First-principles data

Task: estimate the DFT (r2SCAN) result for P$_3$Se$_2$S$_2$ [C2/m].
Answer: unit cell volume 317.1 Å³ and number of formula units Z 2

Q: What does r2SCAN+U give for Sr4NiO5 [Pmmn]?
A: The unit cell volume (80 atoms) is 1229 Å³.

Task: estimate the r2SCAN+rVV10 result for LuSe3 [Cmcm].
Answer: volume of the unit cell (16 atoms) 355.0 Å³

Task: estimate the rMS-RPBEl result for TaNbMo$_2$ [F-43m].
Answer: unit-cell volume 264.6 Å³ and number of formula units Z 4

Q: What does r2SCAN+U+rVV10 give for CaCu$_5$RuV$_6$O$_{23}$ [P2$_1$]?
A: The unit cell volume (72 atoms) is 892.1 Å³ and the volume per atom is 12.39 Å³.

Q: What does DFT-PBEsol give for Mn6FeInO2 [Fm-3m]?
A: The conventional cell volume (40 atoms) is 480.4 Å³.

Task: estimate the DFT (r2SCAN) result for Na$_7$LiO$_4$ [P-43m].
Answer: cell volume 158.3 Å³, number of formula units Z 1 and volume per atom 13.19 Å³

Q: What does hybrid DFT (HSE06) give for Zr2CrN [R-3m]?
A: The unit cell volume (hexagonal axes, 12 atoms) is 203.5 Å³.

Q: What does optPBE-vdW give for 1T-NbS$_2$ [P-3m1]?
A: The cell volume is 60.34 Å³, the number of formula units Z is 1 and the volume per atom is 20.11 Å³.

Q: What does DFT (LDA) give for PtPdSi [P-62m]?
A: The cell volume is 126.0 Å³, the number of atoms in the cell is 9 and the volume per atom is 14.00 Å³.

Task: estimate the r2SCAN+rVV10 result for Sr$_2$OTe [P4/nmm].
Answer: conventional cell volume (Z = 2) 214.4 Å³ and volume per atom 26.80 Å³

Q: What does DFT-PBEsol give for RuPt$_2$Zn [P4/mmm]?
A: The cell volume V is 56.71 Å³ and the number of atoms in the cell is 4.

Task: estimate the PET-OMat-S (machine-learned potential) result for PbGe3 [C2/m].
Answer: unit cell volume 455.8 Å³ and number of formula units Z 4

Task: estimate the DFT-PBEsol result for MgNiTi$_2$O$_6$ [R3].
Answer: conventional cell volume (hexagonal axes, Z = 3) 300.0 Å³

Task: estimate the DFT-PBEsol result for LaAlSc$_2$O$_6$ [R32].
Answer: unit cell volume (hexagonal axes, 30 atoms) 365.3 Å³

Task: estimate the r2SCAN+SOC result for Ta$_2$MoPd [P4/mmm].
Answer: cell volume V (4 atoms) 66.32 Å³

Q: What does hybrid DFT (HSE06) give for ZnFe$_2$S$_4$ [Ama2]?
A: The cell volume is 603.1 Å³ and the number of formula units Z is 4.

Q: What does DFT (r2SCAN) give for LaPu$_2$O$_6$ [Immm]?
A: The unit cell volume is 243.0 Å³, the number of formula units Z is 2 and the volume per atom is 13.50 Å³.

Q: What does DFT (LDA) give for CdTiSeO$_6$ [P312]?
A: The unit cell volume (Z = 1) is 99.82 Å³ and the volume per atom is 11.09 Å³.

Task: estimate the DFT (LDA) result for PdNiSi [F-43m].
Answer: cell volume V (12 atoms) 164.8 Å³

Q: What does DFT-PBE give for MgCu2-type ZrZn$_2$?
A: The volume of the conventional unit cell is 397.1 Å³, the number of formula units Z is 8 and the volume per atom is 16.55 Å³.

Task: estimate the rev-vdW-DF2 result for PbZrTe$_3$ [R3m].
Answer: volume of the conventional unit cell (hexagonal axes) 483.6 Å³ and number of atoms in the cell 15

Q: What does rVV10 give for Sb$_3$Se$_2$ [I4/mmm]?
A: The cell volume (10 atoms) is 279.1 Å³.

Task: estimate the optB88-vdW result for YRhPtPd [Pmmm].
Answer: unit cell volume 69.02 Å³ and number of atoms in the cell 4